Computed values

At the r2SCAN level, a randomly substituted solid solution of (Ba0.25Sr0.75)2CuO3 [Immm, No. 71] shows a V/N of 15.1 Å³/atom.
At the PBEsol level, orthorhombic TiGeO4 [Cmmm, No. 65] shows a compression modulus of 227 GPa.
According to r2SCAN + SOC, AgBiOSe [Pca21] has a VB spin splitting of 54 meV, a conduction band spin-splitting energy of 0.00 meV and a conduction-band spin-splitting constant α of 0.15 eV Å.
According to r2SCAN+rVV10, tetragonal Mg2HgZn2Se5 [I-4m2, No. 119] has a hull distance of 29 meV atom⁻¹, an atomization energy per atom of 3.07 eV/atom, a calculated density of 5.13 g/cm3 and a ΔE_f with SOC of -0.944 eV/atom.
At the r2SCAN+D3(BJ) level, triclinic ZrAuCl6 [P-1, No. 2] shows an E_f of -1.41 eV/atom.
At the r2SCAN level, hexagonal AgAu6Sn [P-6m2, No. 187] shows a R at λ = 450 nm of 57 %, a R at λ = 550 nm of 74 %, a R at λ = 633 nm of 77 % and a R at λ = 650 nm of 77 %.
At the r2SCAN+rVV10 with HSE06 band edges level, trigonal lanthanum oxide (0001) covered by cubic beryllium sulfide (111)B, lattice match 2 shows a valence band discontinuity ΔE_v (positive if higher in BeS) of 0.674 eV and a conduction band discontinuity ΔE_c (positive if higher in BeS) of -0.522 eV.
According to r2SCAN+D4, tetragonal HfAg3 [P4/nmm, No. 129] has an E_f of -0.01 eV/atom.
According to HSE06, AlTe [Fm-3m] (+1.5% uniaxial strain along [001]) has a mean density of states in a window of roughly ±0.2 eV centred on E_F of 0.408 states/eV per atom, an average v_F of 10.16 10⁵ m/s, a strain energy per atom of 1.601 meV atom⁻¹ and a σ_uniaxial (tensile > 0) of 0.707 GPa.
According to HSE06 + SOC, electron transport in rhombohedral KH3F4 [R-3c, No. 167] has a (S²σ/τ)_max at T = 300 K of 3.2 ×10¹⁰ W/(m K² s), a (S²σ/τ)_max at T = 600 K of 9.0 ×10¹⁰ W/(m K² s) and a (S²σ/τ)_max at T = 900 K of 16 ×10¹⁰ W/(m K² s).
According to r2SCAN with HSE06 band edges, crystalline Zr on amorphous HfO2 with 2 O/nm² between them (remark: a learned potential made the glass; doubtful) has a Schottky barrier Φ_p of 4.318 eV.
According to DD-RSH-CAM, Sn-site Si in tetragonal rutile SnO2 has a zero-phonon line energy E_ZPL for capture of an electron by the defect with charge +1 of 2.30 eV, a relaxation energy for electron capture in charge state +1 of 1.42 eV, a mean phonon energy ħω for electron capture at q = +1 of 58 meV, a lower bound to the Huang-Rhys S factor for electron capture at a centre in charge state +1 of 24.6, a classical activation energy for non-radiative electron capture by a centre of charge +1 of 0.14 eV and an E_em (radiative e⁻ capture, initial charge +1) of 0.88 eV.
At the HSE06 level, an O interstitial in parawollastonite (CaSiO3) [P2_1/c, No. 14] shows a double acceptor level (1−/2−) above E_v of 3.42 eV and a double acceptor level (1−/2−) below E_c of 3.29 eV.
According to r2SCAN, Ca3Pt8In [R3m] has a volume-normalised absorption cross-section of a small spherical particle in water over 400–700 nm of 15 μm²/μm³ and a volume-normalised absorption cross-section of a small spherical particle in water over 700–1350 nm of 4.9 μm²/μm³.
At the r2SCAN+rVV10 level, rhombohedral Sr3Bi2 [R-3, No. 148] shows an average phonon frequency ⟨ω⟩ of 85 cm^-1, a Debye temperature θ_D from the average phonon frequency of 163 K, a largest gap in the vibrational density of states (VDOS) of 0 cm^-1, a zero-point energy (ZPE) of 15.8 meV atom⁻¹ and a specific heat capacity at constant volume c_V (T = 298 K) of 0.180 J g⁻¹ K⁻¹.
At the r2SCAN level, tetragonal PuV4N4 [I4/m, No. 87] shows a net spin moment of 0.00 Bohr magnetons per atom.
According to r2SCAN, Ca3Ni4Cu4 [I-43m] has a R at λ = 450 nm of 56 %, a R at λ = 550 nm of 57 %, a R at λ = 633 nm of 60 % and a R at λ = 650 nm of 60 %.
According to r2SCAN, orthorhombic La6Au5Sn [Cmmm, No. 65] has an unscreened free-carrier plasma energy ħω_p of 3.21 eV, an unscreened plasma energy (minimum over polarisation directions) of 3.13 eV, a lowest bulk plasmon energy of 11.67 eV, a −Re(ε)/Im(ε) at a wavelength of 633 nm of 0.49, a solar energy absorption of an opaque layer of 38 % and a light transmittance τ_v of a 10 nm layer of 35 %.
According to r2SCAN, monoclinic CdZn2S3 [Cc, No. 9] (at 300 K) has a κ_L ∥ a (within one 100 nm grain) of 4.2 W m⁻¹ K⁻¹, a lattice thermal conductivity along the b axis within a single 100 nm grain of 3.6 W m⁻¹ K⁻¹ and a c-axis κ_ph within one 100 nm crystallite of 4.1 W m⁻¹ K⁻¹.
At the r2SCAN+rVV10 level, orthorhombic Cs2Pt3Se4 [Fmmm, No. 69] shows a calculated energy gap of 1.44 eV.
At the PBEsol level, Sc-site Ta (next to 6 S) in trigonal Sc3GeS2 [P-3m1, No. 164] (8.33% Ta) shows a mean density of states in a window of roughly ±0.4 eV centred on E_F of 0.485 states/eV per atom.
At the HSE06 level, Te-site Cl (next to 2 Cd and 2 Zn) in tetragonal Cd2Zn2SeTe3 [P-4m2, No. 115] (1 in 12) shows a calculated largest gap near E_F of 1.251 eV and a calculated electronic gap between occupied and empty levels of 0.000 eV.
At the r2SCAN with HSE06 band edges level, S-site N in spinel ZnAl2S4 (remark: further charges may be stable) shows a zero-phonon line energy E_ZPL for capture of an electron by the defect with charge 0 of 2.74 eV.
At the HSE06 + SOC level, electrons in Ca2Pt3O8 [R-3m] shows a Seebeck coefficient at 300 K and a carrier concentration of 1e+18 cm⁻³ of -696 uV/K, a Seebeck coefficient at 300 K and a carrier concentration of 1e+19 cm⁻³ of -498 uV/K, a Seebeck coefficient at 300 K and a carrier concentration of 1e+20 cm⁻³ of -302 uV/K and a Seebeck coefficient at 300 K and a carrier concentration of 1e+21 cm⁻³ of -116 uV/K.